compound  space group  system  theory  remark  result  measured
HfNbB4  Pmmm  -  DFT-PBE  -  calculated band gap 0.00 eV  -
SnIBr  Pnma  -  r2SCAN+rVV10  -  mean electron mass 0.51 m_e  -
Cs2AlBrF4  P4/mmm  -  r2SCAN+rVV10  -  volume 19.6 Å³/atom  -
ScRh3Si2  P6/mmm  -  DFT-PBE  -  energy of formation -0.89 eV/atom  -
Li4Ni3Mn3O10  P-1  -  r2SCAN+rVV10  -  largest atomic moment 3.14 μB; magnetisation 0.00 T; lead of parallel spins over the best other order -33 meV per magnetic atom  -
zinc-blende BeTe  -  +1.6% biaxial strain in the (001) plane  GFN1-xTB (tight binding)  -  energy relative to the unstrained cell 5.070 meV/atom; mean in-plane stress, positive in tension 2.324 GPa  -
ZnMn4O5  I-4  gap: HSE06, wavelength: 589, thickness: 500  an independent-particle absorption spectrum (r2SCAN+U, shifted to HSE06's gap)  -  calculated height of the onset of absorption above the band gap 0.13 eV; spread of the onset of absorption between polarisations 0.42 eV; absorption coefficient at 589 nm 1.49 per μm; limiting solar efficiency of a film 500 nm thick 21.0 %; refractive index at 589 nm 2.16; birefringence at 589 nm 0.041  -
BeSn(PO4)2  P-4  -  r2SCAN, of the electrons alone, at long wavelengths  -  birefringence 0.042; refractive index 1.610  -
Ge2SeTe  Pmn21  +2.25% shear strain between [001] and [010]  rev-vdW-DF2  doubtful: the cells may differ in a second way, such as a distortion that only some of them made, so their differences needn't come from the stated change  energy relative to the unstrained cell 0.339 meV/atom; shear stress 0.083 GPa  -
Si5H3Cl  P3  -  HSE06+D3  -  calculated band gap 1.85 eV  -
Lu  P63/mmc  at 2 GPa  PET-MAD-S 1.6 (machine-learned potential)  -  lowest optical phonon at the zone centre (negative if imaginary) 53.49 cm⁻¹  -
Ba2AlSbO6  R-3m  -  DFT-r2SCAN  -  energy of formation -2.71 eV/atom  -
KCrCl3  Pnma  -  DFT-r2SCAN  -  energy of formation -1.76 eV/atom  KCrCl3 (phase not stated): formation enthalpy = -203.7 kcal/mol
Li15Cu8Si8  R3m  -  DFT-r2SCAN  -  net moment 0.00 μB/atom  -
MoReSe4  -  sheet  DFT-r2SCAN  -  density of states within about 0.2 eV of the Fermi level 0.457 states/eV per atom  -
TlBa2TeO6  Fm-3m  -  DFT-r2SCAN  -  net moment 0.00 μB/atom  -
Eu2BN2Br  R-3m  -  DFT-r2SCAN  the magnetic order is undecided  largest atomic moment 6.70 μB; magnetisation 1.31 T; lead of parallel spins over the best other order 0.0 meV per magnetic atom  -
Ba2ZnTeO6  Fm-3m  -  MACE-MPA-0 (machine-learned potential)  -  shear modulus (Hill average) 41.53 GPa; Young's modulus (Hill average) 109.3 GPa; elastic constant C11 122.4 GPa; elastic constant C12 87.25 GPa; elastic constant C44 72.98 GPa; Poisson's ratio (Hill average) 0.316  -
Tl2CaO2  P-3m1  -  DFT-r2SCAN  -  density 8.16 g/cm³; energy above competing phases -20 meV/atom; cohesive energy 4.09 eV/atom  -
TlMoO3  Pm-3m  -  DFT-r2SCAN  -  density 9.17 g/cm³; energy above competing phases 132 meV/atom; cohesive energy 4.92 eV/atom; states at Fermi level 0.24 per eV per atom  -
Ta3As2O10F  R3  -  r2SCAN+rVV10  -  density 6.25 g/cm³; cohesive energy 6.30 eV/atom  -
SrCa  P-3m1  -  r2SCAN+rVV10  -  largest atomic moment 0.11 μB; magnetisation 0.03 T; size of the spin polarisation at Fermi level 9 %; lead of parallel spins over the best other order 67 meV per magnetic atom  -
Na3Co3Al2O9  P321  -  r2SCAN+U  -  density 4.26 g/cm³; energy above competing phases 123 meV/atom  -
Cs2NiAs2  Cmcm  -  r2SCANh  -  net moment 0.00 μB/atom  -